Crystal  Space group  Case  Functional  Remark  Energy of formation [eV per atom]  measured
tetragonal Fe6GeSi  P4/mmm, #123  -  r²SCAN  -  -0.11  -
tetragonal SrBaSe4Te2  P-4, #81  superlattice, 1/1 stacking  GGA-PBEsol  -  -1.06  -
RaSiH6  R-3m  -  r²SCAN  -  -0.27  -
tetragonal Al2Os  I4/mmm, #139  -  vdW-DF-cx  -  -0.53  -
Sc4TiO4  I4/m  -  r²SCAN  -  -2.74  -
tetragonal Au3Pd4Mg  I4/mmm, #139  -  r²SCAN  -  -0.33  -
monoclinic NpCsGeI6  C2, #5  -  r²SCAN+rVV10  -  -1.09  -
BiSbSSe2  Cm  -  SevenNet-0+D3(BJ) (machine-learned potential)  -  -0.38  -
CrB-type VB  Cmcm, #63  -  r²SCAN  -  -0.92  formation enthalpy -138.49 kJ/mol (298 K)
trigonal Ni2PtCoSi5  P3m1, #156  -  r²SCAN  -  -0.36  -
Fe2Al3Si  Fd-3m  -  r²SCAN  -  -0.26  -
monoclinic MnFeP2O8  P21/m, #11  -  r²SCAN+U  -  -2.26  -
rhombohedral Pb4S3F2  R-3m, #166  -  r²SCAN+rVV10  -  -1.18  -
orthorhombic Rh2RuSc3Si3  Amm2, #38  -  r²SCAN  -  -1.08  -
Ag3Ni3PtO8  C2/m  -  r²SCAN+U  -  -0.74  -
triclinic C16H16N2O2S  P-1, #2  -  r²SCAN+rVV10  -  -0.14  -
monoclinic NaLaAg2B2O6  P21/c, #14  -  HSE  -  -2.08  -
orthorhombic TiGeSeTe3  Cmc21, #36  -  r²SCAN+D3(BJ)  -  -0.52  -
orthorhombic ZnCu2Mg8  Immm, #71  -  r²SCAN  -  -0.02  -
Na3Fe2Se4  Pnma  -  r²SCAN  -  -0.93  -
monoclinic TlNaKCl3  P21/m, #11  -  r²SCAN+rVV10  -  -1.79  -
CsMnOSe  P4/nmm  -  r²SCAN+rVV10  not the ground state; doubtful: it includes the strain energy of another functional's geometry  -0.75  -
monoclinic V4OF11  C2, #5  -  r²SCAN+U  -  -3.11  -
cubic In8Pt4Mg3  Pm-3m, #221  -  r²SCAN+rVV10  -  -0.37  -
tetragonal HgCoS4C4N4  I-4, #82  -  r²SCAN  -  0.16  -
triclinic C40H24CuN6O6  P-1, #2  -  r²SCAN+rVV10  -  0.09  -
hexagonal CaHOBr  P63mc, #186  -  HSE  doubtful: it includes the strain energy of another functional's geometry  -2.13  -
monoclinic LiH2I  P21/m, #11  -  rVV10  -  -0.74  -
tetragonal Al2InAuBa  I4mm, #107  -  r²SCAN  -  -0.54  -
triclinic C13H13ClN2O  P-1, #2  -  r²SCAN+rVV10  -  -0.21  -
orthorhombic CuKS  Cmcm, #63  -  r²SCAN  -  -0.85  -
monoclinic SnIn6Pb11Te12I6  P2, #3  -  r²SCAN+rVV10  -  -0.46  -